Simulation summary

Within r²SCAN, TiPd [P4/mmm, no. 123] is found to have a unit cell volume of 31.23 Å³ and a number of atoms in the cell of 2.

Within MACE-MPA-0 (machine-learned potential), RuPt2NiSi4 [Pm] is found to have a unit cell volume (8 atoms) of 113.5 Å³.

Hf$_{2}$SSe$_{3}$ [Pm, no. 6] was studied in r2SCAN+rVV10, where its unit cell volume equals 147.2 Å³, its number of formula units Z equals 1 and its volume per atom equals 24.54 Å³.

Within PET-OMat-S (machine-learned potential), WSnS$_{4}$ [Cmmm, no. 65] (remark: doubtful: it relaxed to a cell whose proportions differ from the given one's by over 8%) is found to have a unit cell volume of 265.6 Å³, a number of formula units Z of 2 and a volume per atom of 22.13 Å³.

La$_{2}$Se$_{2}$S [P$\bar{3}$m1, no. 164] was studied in SevenNet-l3i5 (machine-learned potential) (remark: doubtful: it relaxed to a cell whose proportions differ from the given one's by over 8%), where its unit cell volume equals 141.7 Å³ and its number of formula units Z equals 1.

Within r2SCAN+rVV10, Cu4ZrTe4 [I-42m] is found to have a unit cell volume of 439.2 Å³, a number of formula units Z of 2 and a volume per atom of 24.40 Å³.

Within r²SCAN, RbNaZrF6 [Immm] is found to have a unit cell volume (Z = 4) of 603.4 Å³.

Within EAM (force field), AuAg [P-6m2] is found to have a unit cell volume of 33.69 Å³ and a number of atoms in the cell of 2.

Within r²SCAN, cubic Laves phase NaAu$_{2}$ is found to have a unit cell volume (24 atoms) of 483.9 Å³.

Y$_{3}$Sc$_{2}$InN$_{6}$ [Pmm2, no. 25] was studied in r²SCAN, where its unit cell volume (12 atoms) equals 159.5 Å³.

Ga3AlO6 [Cm] was studied in GFN1-xTB (tight binding), where its unit cell volume (20 atoms) equals 222.2 Å³.

Within rigid-ion Morse (force field), BaSrZr$_{2}$O$_{6}$ [P4/mmm, no. 123] is found to have a unit cell volume of 145.8 Å³, a number of atoms in the cell of 10 and a volume per atom of 14.58 Å³.

Sr$_{3}$PdAs$_{4}$ [Immm, no. 71] was studied in PBEsol, where its unit cell volume (16 atoms) equals 422.2 Å³ and its volume per atom equals 26.39 Å³.

Hf$_{3}$CN$_{2}$ [P$\bar{3}$m1, no. 164] was studied in r²SCAN, where its unit cell volume (6 atoms) equals 71.48 Å³.

TiV$_{2}$Mn [Fm$\bar{3}$m, no. 225] was studied in HSE06, where its unit cell volume (Z = 4) equals 205.0 Å³.

Nb$_{2}$V$_{3}$Ge [R$\bar{3}$m, no. 166] was studied in PBEsol, where its unit cell volume (hexagonal axes) equals 263.5 Å³ and its number of atoms in the cell equals 18.

Within HSE06, Nb$_{8}$Ag [I4/mmm, no. 139] is found to have a unit cell volume (18 atoms) of 321.0 Å³ and a volume per atom of 17.84 Å³.

Within HSE06+D3, Y$_{5}$Pb$_{3}$ [P6$_{3}$/mcm, no. 193] is found to have a unit cell volume (Z = 2) of 443.0 Å³.

BaSrCa$_{2}$Sb$_{2}$O [I4mm, no. 107] was studied in MS2, where its unit cell volume (Z = 2) equals 406.5 Å³ and its volume per atom equals 29.04 Å³.

DyOF [R$\bar{3}$m, no. 166] was studied in r²SCAN, where its unit cell volume (hexagonal axes, Z = 6) equals 234.2 Å³.

TiN was studied in revPBE, where its unit cell volume equals 77.68 Å³ and its number of formula units Z equals 4.

Within PBEsol, In2GaN3 [P-3m1] is found to have a unit cell volume (6 atoms) of 69.07 Å³ and a volume per atom of 11.51 Å³.

Al$_{2}$AsBi [I$\bar{4}$2d, no. 122] was studied in LDA, where its unit cell volume (Z = 4) equals 419.0 Å³.

HfNF [Pmn2$_{1}$, no. 31] was studied in optB88-vdW, where its unit cell volume (Z = 2) equals 80.96 Å³.

Within r²SCAN, Au$_{2}$CdGeSe$_{2}$S$_{2}$ [P1, no. 1] is found to have a unit cell volume (Z = 1) of 201.0 Å³ and a volume per atom of 25.12 Å³.

Within HSE06, La$_{3}$RhO$_{7}$ [Cmcm, no. 63] is found to have a unit cell volume (44 atoms) of 629.1 Å³.

SrGeO$_{2}$ [P2$_{1}$/m, no. 11] was studied in PBEsol, where its unit cell volume equals 144.1 Å³, its number of atoms in the cell equals 8 and its volume per atom equals 18.01 Å³.

Within r²SCAN, CoNbO$_{4}$ [I4$_{1}$md, no. 109] is found to have a unit cell volume of 245.0 Å³ and a number of atoms in the cell of 24.

Within PBE, PbHfNSb [P3m1, no. 156] is found to have a unit cell volume (4 atoms) of 95.59 Å³.

Within AM05, zinc-blende MgSe [F$\bar{4}$3m, no. 216] is found to have a unit cell volume (Z = 4) of 216.1 Å³.

Within r2SCAN+rVV10, CuF$_{3}$ [R$\bar{3}$, no. 148] is found to have a unit cell volume (hexagonal axes) of 283.9 Å³ and a number of formula units Z of 6.

ScTiGe [P4/nmm] was studied in vdW-DF3-opt2, where its unit cell volume (Z = 2) equals 108.6 Å³.